Calculated properties

When Y3Pd [Pnma] is calculated with r2SCAN, the Curie temperature (Tc) is 35 K, the T_ord (mean field) is 43 K, the Curie–Weiss temperature is 43 K and the magnon band width is 139 meV.
We ran r2SCAN+U on MnCr3O8 [Cmc21] and found that its Curie temperature (Tc) is 241 K, its T_ord (mean field) is 374 K, its Curie–Weiss temperature is 350 K, its magnon band width is 155 meV, its spin wave stiffness D is 118 meV Å² and its exchange stiffness A is 3.4 pJ/m.
When PdAg2F8 [P21/c, No. 14] is calculated with r2SCAN, the Curie temperature (Tc) is 38 K, the T_ord (mean field) is 55 K, the Curie–Weiss temperature is 55 K, the magnon band width is 51 meV, the spin wave stiffness D is 74 meV Å² and the exchange stiffness A is 0.42 pJ/m.
We ran r2SCAN+U on MgCr3S6O24 [R3, No. 146] and found that its Curie temperature (Tc) is 43 K, its T_ord (mean field) is 92 K, its Curie–Weiss temperature is 74 K, its magnon band width is 43 meV, its spin wave stiffness D is 45 meV Å² and its exchange stiffness A is 0.34 pJ/m.
We ran r2SCAN on Ni4Cu3CaO12 [Im-3, No. 204] and found that its Curie temperature (Tc) is 438 K, its T_ord (mean field) is 609 K, its Curie–Weiss temperature is 609 K and its magnon band width is 895 meV.
We ran r2SCAN on SnGaNb6 [Pm-3, No. 200] and found that its Curie temperature (Tc) is 64 K, its T_ord (mean field) is 69 K, its Curie–Weiss temperature is 69 K and its magnon band width is 166 meV.
When PdNiF6 [R-3, No. 148] is calculated with r2SCAN+U, the Curie temperature (Tc) is 12 K, the T_ord (mean field) is 14 K, the Curie–Weiss temperature is 14 K, the magnon band width is 6.8 meV, the spin wave stiffness D is 23 meV Å² and the exchange stiffness A is 0.20 pJ/m. When it is measured, the Curie temperature is 6 K and the Curie-Weiss temperature is 4 K (LiSbF6 type).
We ran r2SCAN on Mn2CrV [Fm-3m, No. 225] (remark: may be wrong, to judge by measurements) and found that its Curie temperature (Tc) is 2990 K, its T_ord (mean field) is 3800 K, its Curie–Weiss temperature is -5460 K and its magnon band width is 882 meV.
When Ti4Mn3Al [P4/mmm] is calculated with r2SCAN, the Curie temperature (Tc) is 606 K, the T_ord (mean field) is 1020 K and the Curie–Weiss temperature is 1010 K.
We ran r2SCAN+U on AgMo2O2(PO4)(P2O7) [P21/c] and found that its Curie temperature (Tc) is 5.3 K, its T_ord (mean field) is 19 K, its Curie–Weiss temperature is -20 K and its magnon band width is 9.4 meV.
We ran r2SCAN on VCrAl [I4mm] and found that its Curie temperature (Tc) is 1940 K, its T_ord (mean field) is 2930 K, its Curie–Weiss temperature is -4700 K and its magnon band width is 862 meV.
When RhNiLaSi2 [I-4m2, No. 119] is calculated with r2SCAN, the Curie temperature (Tc) is 176 K, the T_ord (mean field) is 252 K, the Curie–Weiss temperature is 237 K and the magnon band width is 491 meV.